Simulation summary

compound & space group & system & theory & standard deviation σ_BEEF of the binding energy of adsorbed CH3 [eV] \\
\hline
Mn5Ge(131) slab & Cmmm & slab: large & the study of adsorption in BEEF-vdW (on RPBE's structures) & 0.21 \\